Computed values

According to r²SCAN, V$_{5}$P$_{3}$ in P6$_{3}$/mcm has a field gradient Vzz (P) of 3.63 ×10²¹ V/m² and a field gradient's asymmetry (P) of 0.34.

At the r²SCAN level, Al$_{3}$NbZr$_{4}$ in I4/mcm shows a field gradient Vzz (Zr) of 3.63 ×10²¹ V/m², a field gradient's asymmetry (Zr) of 0.47, a quadrupole coupling size (Zr) of 15.4 MHz, a highest NQR line (Zr) of 4.45 MHz, a field gradient Vzz (Nb) of 13.6 ×10²¹ V/m² and a field gradient's asymmetry (Nb) of 0.00.

At the r2SCAN+U level, PuK$_{2}$RbI$_{6}$ in R3 shows a field gradient Vzz (Rb) of 0.78 ×10²¹ V/m², a field gradient's asymmetry (Rb) of 0.23, a quadrupole coupling size (Rb) of 2.52 MHz and a highest NQR line (Rb) of 1.27 MHz.

According to r²SCAN, LaCa$_{2}$NaO$_{4}$ in P2/m has a field gradient Vzz (Na) of -0.49 ×10²¹ V/m², a field gradient's asymmetry (Na) of 0.12, a quadrupole coupling size (Na) of 1.23 MHz, a highest NQR line (Na) of 0.616 MHz, a field gradient Vzz (La) of -12.9 ×10²¹ V/m² and a field gradient's asymmetry (La) of 0.00.

According to r²SCAN, Zr$_{3}$AgBa$_{4}$O$_{12}$ in Im-3m has a field gradient Vzz (Ag) of 0.00 ×10²¹ V/m², a field gradient Vzz (Ba) of -0.41 ×10²¹ V/m², a field gradient's asymmetry (Ba) of 0.00, a quadrupole coupling size (Ba) of 2.32 MHz, a highest NQR line (Ba) of 1.16 MHz and a field gradient Vzz (Zr) of 8.86 ×10²¹ V/m².

At the r²SCAN level, SrCa$_{2}$Te$_{3}$O$_{9}$ in P2$_{1}$ shows a field gradient Vzz (Sr) of -3.57 ×10²¹ V/m², a field gradient's asymmetry (Sr) of 0.39, a quadrupole coupling size (Sr) of 26.3 MHz and a highest NQR line (Sr) of 4.33 MHz.

According to r2SCAN+rVV10, ULa$_{2}$Na$_{3}$Te$_{6}$ in C2/m has a field gradient Vzz (La) of 1.34 ×10²¹ V/m², a field gradient's asymmetry (La) of 0.10, a quadrupole coupling size (La) of 6.65 MHz and a highest NQR line (La) of 1.42 MHz.

According to r²SCAN, kesterite-type copper zinc tin selenide has a field gradient Vzz (Zn) of 0.012 ×10²¹ V/m², a field gradient's asymmetry (Zn) of 0.00, a quadrupole coupling size (Zn) of 0.035 MHz, a highest NQR line (Zn) of 0.010 MHz, a field gradient Vzz (Sn) of -0.52 ×10²¹ V/m² and a field gradient's asymmetry (Sn) of 0.00.

According to r²SCAN, RhLaGe$_{2}$ in Immm has a field gradient Vzz (Rh) of -7.14 ×10²¹ V/m² and a field gradient's asymmetry (Rh) of 0.78.

According to r²SCAN, SnIn$_{2}$Pd$_{3}$Sc$_{3}$ in Amm2 has a field gradient Vzz (In) of 8.59 ×10²¹ V/m², a field gradient's asymmetry (In) of 0.76, a quadrupole coupling size (In) of 160 MHz, a highest NQR line (In) of 25.4 MHz, a field gradient Vzz (Sn) of 12.9 ×10²¹ V/m² and a field gradient's asymmetry (Sn) of 0.40.

According to r²SCAN, V$_{4}$Am$_{3}$SrO$_{16}$ in P-4m2 has a field gradient Vzz (Sr) of -2.72 ×10²¹ V/m², a field gradient's asymmetry (Sr) of 0.83, a quadrupole coupling size (Sr) of 20.1 MHz and a highest NQR line (Sr) of 3.15 MHz.

At the r²SCAN level, BiAg$_{2}$TeO$_{6}$ in R-3 shows a field gradient Vzz (Ag) of 8.44 ×10²¹ V/m², a field gradient's asymmetry (Ag) of 0.00, a field gradient Vzz (Bi) of -1.47 ×10²¹ V/m², a field gradient's asymmetry (Bi) of 0.00, a quadrupole coupling size (Bi) of 15.0 MHz and a highest NQR line (Bi) of 2.50 MHz.

At the r²SCAN level, BiGaSc$_{2}$ in Cmcm shows a field gradient Vzz (Ga) of -3.92 ×10²¹ V/m², a field gradient's asymmetry (Ga) of 0.91, a quadrupole coupling size (Ga) of 16.2 MHz, a highest NQR line (Ga) of 9.16 MHz, a field gradient Vzz (Bi) of 2.21 ×10²¹ V/m² and a field gradient's asymmetry (Bi) of 0.16.

According to r²SCAN, GaMoIr$_{2}$ in P4/mmm has a field gradient Vzz (Mo) of 2.43 ×10²¹ V/m², a field gradient's asymmetry (Mo) of 0.00, a quadrupole coupling size (Mo) of 1.29 MHz, a highest NQR line (Mo) of 0.388 MHz, a field gradient Vzz (Ga) of -2.49 ×10²¹ V/m² and a field gradient's asymmetry (Ga) of 0.00.

At the r2SCAN+rVV10 level, Au$_{2}$Rb$_{2}$P$_{2}$S$_{6}$ in C2/m shows a field gradient Vzz (Rb) of -1.56 ×10²¹ V/m², a field gradient's asymmetry (Rb) of 0.78, a quadrupole coupling size (Rb) of 5.03 MHz, a highest NQR line (Rb) of 2.76 MHz, a field gradient Vzz (P) of -2.07 ×10²¹ V/m² and a field gradient's asymmetry (P) of 0.37.

At the r2SCAN+rVV10 level, PbAcO2I in P21/m shows a field gradient Vzz (Pb) of -20.0 ×10²¹ V/m², a field gradient's asymmetry (Pb) of 0.16, a field gradient Vzz (Ac) of 17.1 ×10²¹ V/m², a field gradient's asymmetry (Ac) of 0.27, a field gradient Vzz (I) of -5.52 ×10²¹ V/m² and a field gradient's asymmetry (I) of 0.99.

At the r²SCAN level, Y$_{6}$C$_{3}$Se$_{2}$ in C2/m shows a field gradient Vzz (Se) of 0.26 ×10²¹ V/m² and a field gradient's asymmetry (Se) of 0.37.

According to r2SCAN+U, Cu$_{4}$BaO$_{4}$ in P4/nbm has a field gradient Vzz (Ba) of -1.47 ×10²¹ V/m², a field gradient's asymmetry (Ba) of 0.00, a quadrupole coupling size (Ba) of 8.41 MHz, a highest NQR line (Ba) of 4.21 MHz, a field gradient Vzz (O) of -8.69 ×10²¹ V/m² and a field gradient's asymmetry (O) of 0.24.

According to r²SCAN, InAu$_{3}$Ca$_{2}$Ge$_{4}$ in P-4m2 has a field gradient Vzz (Ca) of 1.53 ×10²¹ V/m², a field gradient's asymmetry (Ca) of 0.07, a quadrupole coupling size (Ca) of 1.51 MHz, a highest NQR line (Ca) of 0.324 MHz, a field gradient Vzz (In) of -7.55 ×10²¹ V/m² and a field gradient's asymmetry (In) of 0.00.

At the r2SCAN+U level, K2MnP2O7 in P21/c shows a field gradient Vzz (Mn) of 1.01 ×10²¹ V/m², a field gradient's asymmetry (Mn) of 0.18, a quadrupole coupling size (Mn) of 8.03 MHz and a highest NQR line (Mn) of 2.39 MHz.

At the r2SCAN+rVV10 level, P (elemental phosphorus) in Pmna shows a field gradient Vzz (P) of -8.02 ×10²¹ V/m² and a field gradient's asymmetry (P) of 0.08.

According to r²SCAN, AgKB$_{2}$Cl$_{8}$ in R-3 has a field gradient Vzz (K) of -0.042 ×10²¹ V/m², a field gradient's asymmetry (K) of 0.00, a quadrupole coupling size (K) of 0.062 MHz, a highest NQR line (K) of 0.031 MHz, a field gradient Vzz (Ag) of -1.28 ×10²¹ V/m² and a field gradient's asymmetry (Ag) of 0.00.

At the r²SCAN level, Pd$_{2}$RhMo in R3m shows a field gradient Vzz (Mo) of -0.82 ×10²¹ V/m², a field gradient's asymmetry (Mo) of 0.00, a quadrupole coupling size (Mo) of 0.435 MHz, a highest NQR line (Mo) of 0.131 MHz, a field gradient Vzz (Rh) of 2.04 ×10²¹ V/m² and a field gradient's asymmetry (Rh) of 0.00.

According to r2SCAN+U, Np$_{3}$GaRb$_{2}$O$_{12}$ in C2/m has a field gradient Vzz (Rb) of 0.51 ×10²¹ V/m², a field gradient's asymmetry (Rb) of 0.12, a quadrupole coupling size (Rb) of 1.65 MHz, a highest NQR line (Rb) of 0.827 MHz, a field gradient Vzz (Ga) of 1.75 ×10²¹ V/m² and a field gradient's asymmetry (Ga) of 0.30.